Simulation summary

HfSe2(0001) [P-3m1]/K3As(0001) [P63/mmc] by r2SCAN+rVV10 => work of separation 0.612 J/m^2, minimum distance across the interface d_min 3.14 Å, interface dipole barrier 3.00 eV
InTe(100) [Fm-3m]/ZrO2(110) [Pca21], fit 3 by r2SCAN+rVV10 (remark: this method failed a lab check: work of separation) => work of separation 0.766 J/m^2
MoP(0001) [P-6m2]/Ca2V2O7(001) [P-1], fit 3 by r2SCAN+rVV10 (remark: this method failed a lab check: work of separation) => work of separation 2.15 J/m^2
ZnF2(100) covered by Au(111) by r2SCAN+rVV10 (remark: this method failed a lab check: a work of adhesion's change between two substrates) => work of separation 0.39 J/m^2, effective work of adhesion min(W_sep, 2γ_metal) 0.39 J/m^2, contact angle θ 133 °
I4/mmm Ba2PbO4(110) on Fd-3m Si(110), fit 2 by r2SCAN+rVV10 => work of separation 2.44 J/m^2, minimum distance across the interface d_min 1.61 Å, interface dipole barrier -0.815 eV
CdSe(110) [F-43m]/BaBiO3(10-1) [C2/m] by r2SCAN+rVV10 => work of separation 0.803 J/m^2, minimum distance across the interface d_min 1.80 Å, interface dipole barrier 0.307 eV
CoSi2(110) [Fm-3m]/MoTe2(0001) [P63/mmc] by r2SCAN+rVV10 (remark: this method failed a lab check: work of separation) => work of separation 0.553 J/m^2
C2/c Nb2O5(111) on P2/c ScNbO4(010) by r2SCAN+rVV10 => work of separation 1.00 J/m^2, minimum distance across the interface d_min 2.09 Å, interface dipole barrier 0.42 eV
GaAs(110) [F-43m]/AlGaAs2(100) [P-4m2] [zincblende (110)] by r2SCAN+rVV10 => work of separation 1.86 J/m^2, minimum distance across the interface d_min 2.45 Å, interface dipole barrier 0.0539 eV
Au(110) [Fm-3m]/Gd2Sn2O7(110) [Fd-3m] by r2SCAN+rVV10 (remark: this method failed a lab check: work of separation) => work of separation 0.845 J/m^2
B-ended AlB2(0001) covered by Al(111) by r2SCAN+rVV10 => work of separation 2.62 J/m^2, effective work of adhesion min(W_sep, 2γ_metal) 2.06 J/m^2, contact angle θ 0 °, interfacial distance 1.99 Å
P63/mcm Zr5Al3C(10-10) on Pm-3m SrTl(110) by r2SCAN+rVV10 => work of separation 1.80 J/m^2, minimum distance across the interface d_min 2.81 Å, contact potential difference (CPD) 1.39 eV
PbI2(0001) [P63mc] [4H polytype]/SnS(100) [Pnma] by r2SCAN+rVV10 => work of separation 0.250 J/m^2, minimum distance across the interface d_min 3.77 Å, interface dipole barrier -0.0112 eV
Re(0001) on LiNbO3(11−20) (lithium niobate structure) by r2SCAN+rVV10 (remark: this method failed a lab check: a work of adhesion's change between two substrates) => work of separation 1.65 J/m^2, effective work of adhesion min(W_sep, 2γ_metal) 1.65 J/m^2, contact angle θ 119 °
Mo3Ge(100) [Pm-3n]/PbS(100) [Fm-3m] by r2SCAN+rVV10 (remark: this method failed a lab check: work of separation) => work of separation 1.96 J/m^2
KBiS2(10-11) [R-3m]/Si(110) [Fd-3m], fit 4 by r2SCAN+rVV10 => work of separation 1.20 J/m^2, minimum distance across the interface d_min 2.06 Å, interface dipole barrier -1.38 eV
LuRh2(111) [Fd-3m]/CdTe(110) [F-43m] by r2SCAN+rVV10 (remark: this method failed a lab check: work of separation) => work of separation 1.82 J/m^2
Sb(01-15) [R-3m]/SrS(100) [Fm-3m] by r2SCAN+rVV10 (remark: this method failed a lab check: work of separation) => work of separation 0.316 J/m^2
Sb2Te3(0001) [R-3m]/Si3Ge(112) [P-4m2] [diamond structure (110)] by r2SCAN+rVV10 => work of separation 0.738 J/m^2, minimum distance across the interface d_min 2.59 Å, interface dipole barrier -0.141 eV
InAs(110) [F-43m]/Cu2SiSe3(010) [Cc] by r2SCAN+rVV10 => work of separation 0.583 J/m^2, minimum distance across the interface d_min 2.37 Å, interface dipole barrier -0.385 eV
I41/a BaMoO4(001) on P63/mmc WSe2(0001) by r2SCAN+rVV10 => work of separation 0.30 J/m^2, minimum distance across the interface d_min 3.11 Å, interface dipole barrier -0.01 eV
W(111) [Pm-3n]/YVO4(100) [I41/amd] by r2SCAN+rVV10 (remark: this method failed a lab check: work of separation) => work of separation 2.07 J/m^2
P42/mnm FeGa3(001) on P-4m2 InGaAs2(100) [zincblende (110)] by r2SCAN+rVV10 => work of separation 1.47 J/m^2, minimum distance across the interface d_min 2.27 Å, interface dipole barrier -0.55 eV
Pt(110) [Fm-3m]/Sc3InN(110) [Pm-3m], fit 3 by r2SCAN+rVV10 => work of separation 4.82 J/m^2, minimum distance across the interface d_min 2.48 Å, contact potential difference (CPD) 2.60 eV
ZrS(001) [P4/nmm]/Cr(100) [Im-3m] by r2SCAN+rVV10 => work of separation 1.67 J/m^2, minimum distance across the interface d_min 2.30 Å, contact potential difference (CPD) -0.42 eV
TiSi2(111) [Fddd]/ZrO2(11-1) [P21/c] by r2SCAN+rVV10 (remark: this method failed a lab check: work of separation) => work of separation 0.89 J/m^2
Fm-3m Na2S(110) on Fm-3m KBr(110) by r2SCAN+rVV10 => work of separation 0.523 J/m^2, minimum distance across the interface d_min 3.04 Å, interface dipole barrier 0.676 eV
Cr(100) [Im-3m]/NiO(100) [Fm-3m] by r2SCAN+rVV10 (remark: this method failed a lab check: work of separation) => work of separation 3.74 J/m^2
P63mc AlN(11-20) on Pnma Sr2Sn(100) by r2SCAN+rVV10 => work of separation 0.916 J/m^2, minimum distance across the interface d_min 2.53 Å, interface dipole barrier 1.18 eV
PaIr3(100) [Pm-3m]/VTc(100) [Pm-3m] by r2SCAN+rVV10 => work of separation 7.44 J/m^2, minimum distance across the interface d_min 2.59 Å, contact potential difference (CPD) 1.30 eV
HgCdTe2(100) [P-4m2] [zincblende (110)]/Cu3NbSe4(110) [P-43m] by r2SCAN+rVV10 => work of separation 0.514 J/m^2, minimum distance across the interface d_min 2.48 Å, interface dipole barrier 0.0183 eV
LuPd(110) [Pm-3m]/RuSi(110) [P213] by r2SCAN+rVV10 (remark: this method failed a lab check: work of separation) => work of separation 3.62 J/m^2